DFT results

| formula | space group | functional | remark | total magnetization [μB per formula unit] |
|---|---|---|---|---|
| CoMn2Fe3O8 | R-3m | r2SCAN+U | - | 9.00 |
| TiO2-II | Pbcn, #60 | HSE06 | - | 0.00 |
| LaPd2Sb2 | P4/nmm, #129 | r2SCAN | - | 0.00 |
| MnPTe3 | C2, #5 | r2SCAN0 | - | 0.06 |
| Na3Cu9P4S16 | P-4m2, #115 | HSE06 | - | 0.00 |
| NbRe | Pm-3m, #221 | PBE | - | 0.00 |
| Li2Sb | P-62c | r2SCAN | - | 0.00 |
| TiCo2Pt | P4/mmm, #123 | r2SCAN+rVV10 | doubtful | 1.82 |
| Lu4NiGa12 | Im-3m, #229 | r2SCAN | - | 0.00 |
| Ni3P-type Ta3Ge | - | r2SCAN | - | 0.00 |
| D019 Ti3Ga | P63/mmc, #194 | r2SCAN | - | 0.00 |
| SnPS3 | Pc, #7 | PBE | - | 0.00 |
| GaGeCl3 | R-3 | optB86b-vdW | - | 0.00 |
| Ba2CrSbO6 | Fm-3m, #225 | HISS | other calculations of this phase find no net moment | 3.0 |
| Mn2Sb2O5 | P-3m1, #164 | LDA | another spin order may be lower | 9.94 |
| MgFe5V6O24 | P1 | r2SCAN+U | the magnetic order is undecided | 0.00 |
| Mn2V2O7 | C2/c, #15 | PBEsol | another spin order may be lower | 10.00 |
| ZnBe2Se3 | Cmc21 | r2SCAN | - | 0.00 |
| cubic Laves phase NpOs2 | - | r2SCAN | - | 0.00 |
| beta-TeO3 | - | r2SCAN+rVV10 | - | 0.00 |
| Mg3MoN4 | I-43m, #217 | r2SCAN | - | 0.00 |
| LiLa2VO6 | C2, #5 | r2SCAN | - | 0.00 |
| Mn3N | P-6m2, #187 | PBEsol | the magnetic order is undecided | 0.00 |
| LaSBr | P21/c, #14 | PBE | - | 0.00 |